formula & symmetry & method & result \\
\hline
AlCuRu₂ & Pmmm & PET-OMAD-S (machine-learned potential) & cell volume 51.27 Å³; number of atoms in the cell 4 \\
CsTlMnCl4Br2 & I-4m2 & r2SCAN meta-GGA & unit cell volume 526.5 Å³; number of atoms in the cell 18 \\
Pb4SnTe5 & R-3m & DFT (PBEsol) & cell volume V (hexagonal axes, Z = 3) 988.9 Å³; volume per atom 32.96 Å³ \\
Ti6PdPb & Pm-3 & DFT (PBEsol) & unit cell volume (8 atoms) 132.9 Å³; volume per atom 16.61 Å³ \\
CaSrO₄ & P2/c & HSE06 hybrid DFT & cell volume V 167.0 Å³; number of formula units Z 2 \\
C₆H₁₀Br₂N₂ & P2₁/c & r2SCAN+rVV10 & cell volume V 904.8 Å³; number of formula units Z 4 \\
ZnHgBe₂Te₄ & P3m1 & PBEsol+U & volume of the unit cell 211.6 Å³; number of formula units Z 1 \\
Ru₂LiNaS₆ & C2 & DFT (PBEsol) & volume of the conventional unit cell 360.3 Å³; number of atoms in the cell 20; volume per atom 18.02 Å³ \\
orthorhombic perovskite NbSrO₃ & - & MACE-MPA-0 (machine-learned potential) & unit cell volume (Z = 4) 268.7 Å³ \\
AuMgBa & P-6m2 & BLYP & cell volume V (Z = 1) 99.34 Å³ \\
SnAg₂Mg & P4/mmm & PBEsol+SOC & volume of the conventional unit cell 75.60 Å³; number of formula units Z 1 \\
GaCo₃Gd₃ & Cmcm & PBE+U & cell volume V 546.6 Å³; number of atoms in the cell 28 \\